Computed values

Within r2SCAN, triclinic SrV4O10 (P-1, triclinic) (remark: the magnetic order is undecided) is found to have a total magnetic moment of 2.00 μB/formula unit.
Ta4RuCo7 (P2/m) was studied in GAM (remark: another spin order may be lower), where its total magnetic moment equals 7.44 μB/formula unit.
Within r2SCAN+rVV10, AlHSe (Pnma) is found to have a total magnetic moment of 0.00 μB/formula unit.
Within r2SCAN+U, rhombohedral Cd2NiWO6 (R-3, rhombohedral) is found to have a total magnetic moment of 0.00 μB/formula unit.